{"formula": "TlRhO3", "sg": "R3c", "xc": "DFT-r2SCAN", "conventional cell volume (hexagonal axes) [Å³]": 351.9, "number of formula units Z": 6}
{"formula": "Al3PAsBi", "sg": "Imm2", "xc": "DFT-PBEsol", "volume of the conventional unit cell [Å³]": 295.8, "number of atoms in the cell": 12}
{"formula": "GaAl4As4Sb", "sg": "I-4m2", "xc": "DFT-PBEsol", "volume of the conventional unit cell [Å³]": 481.7, "number of formula units Z": 2}
{"formula": "alpha-manganese(II) orthosilicate", "xc": "BLYP", "conventional cell volume (28 atoms) [Å³]": 339.9}
{"formula": "Ti3Re3Ge2Si", "sg": "P-62m", "xc": "DFT-r2SCAN", "unit cell volume [Å³]": 131.8, "number of atoms in the cell": 9}
{"formula": "AgInNF", "sg": "P3m1", "xc": "optB88-vdW", "volume of the conventional unit cell [Å³]": 74.36, "number of formula units Z": 1}
{"formula": "FeSi22O44(PO4)", "sg": "P1", "xc": "DFT-r2SCAN", "unit cell volume [Å³]": 914.4, "number of formula units Z": 1}
{"formula": "Ta3NbW5", "sg": "Imm2", "xc": "PET-OMat-S (machine-learned potential)", "cell volume (18 atoms) [Å³]": 305.9, "volume per atom [Å³]": 16.99}